{"formula": "ML GeS contacted by Cd(10-10)", "xc": "r2SCAN+rVV10 with HSE06 band edges", "remark": "this method failed a lab check: a barrier's change between two contacts, against spectra", "n-type Schottky barrier [eV]": 0.798, "p-type Schottky barrier [eV]": 1.602}